DFT results

Cs3LaBi2O6 (P-3m1) | r2SCAN+rVV10 | E(VB) − E(VB−1) 0.11 eV
AgCa2Ge2Si (Fmmm) | r2SCAN | mean ε2 over 800–2500 nm (interband only, no Drude term) 14
Fe7Co2 (P-3m1) | r2SCAN, with independent particles | film k at 248 nm 2.67 | 248 nm refractive index (RI) of the film 1.16
CaIn2S4 (Cccm), holes | r2SCAN with spin–orbit coupling | S at carrier concentration 1e+18 cm⁻³ and T = 600 K 682 μV K⁻¹ | S at carrier concentration 1e+19 cm⁻³ and T = 600 K 484 μV K⁻¹ | S at carrier concentration 1e+20 cm⁻³ and T = 600 K 290 μV K⁻¹ | S at carrier concentration 1e+21 cm⁻³ and T = 600 K 117 μV K⁻¹
NbN(10-10) (P-6m2)/Zr2InN(0001) (P63/mmc) stack | r2SCAN+rVV10 | work of separation W_sep 4.41 J/m^2 | shortest interatomic distance across the interface 2.07 Å | contact potential difference Φ(NbN) − Φ(Zr2InN) 1.05 eV
O6Si2V (Pbca) | r2SCAN+U | mean net atomic charge of V from Bader analysis 2.29 e | mean net atomic charge of Si from Bader analysis 3.35 e | mean net atomic charge of O from Bader analysis -1.50 e
Fe2GeMn4Si (P-4m2), at 8 GPa | PBEsol+DMFT | maximum long-time d-shell magnetic moment in the paramagnetic phase 2.534 μ_B | highest instantaneous on-site magnetic moment of the d electrons 2.919 μ_B
AcSnRuO6 (P-31c) | r2SCAN | mean net atomic charge of Ac from Bader analysis 2.42 e | mean net atomic charge of Sn from Bader analysis 2.55 e | mean net atomic charge of Ru from Bader analysis 2.15 e | mean net atomic charge of O from Bader analysis -1.19 e
C3Si2Zr (Pmm2) | PET-OMAD-S (machine-learned potential) | mean atomic volume 12.2 Å^3/atom
Ba2S6TaY (R-3m) | r2SCAN+rVV10 | mean atomic volume 26.1 Å^3/atom
Sr12Mn6O23 (P-1) | r2SCAN+U+rVV10 | magnetic moment 0.00 μB/atom
AcGe2Ir3 (P6/mmm) | r2SCAN | real part of the dielectric function at 633 nm -2.0 | imaginary part of the relative permittivity at 633 nm 15
C5NbSi2Ti2 (P3m1), nitrogen substitutional on carbon (next to 3 Si and 1 Ti), site fraction 1/15 | r2SCAN+rVV10 | DOS near E_F (about ±0.4 eV) 0.332 states/eV per atom
GeLiMgNaSe4 (I-4) | r2SCAN+rVV10 | mean atomic volume 24.9 Å^3/atom
Al2CuNb (P4/mmm) | PBEsol | formation energy per atom -0.36 eV atom⁻¹
Sr2ZrWO6 (P-1) | r2SCAN+U shifted to the HSE06 gap | index of refraction at 11° to the b-axis for a wavelength of 589 nm 2.39 | 589 nm refractive index along an indicatrix axis inclined at 10° to a 2.40 | n (λ = 589 nm, E nearly ⊥ ab) 2.53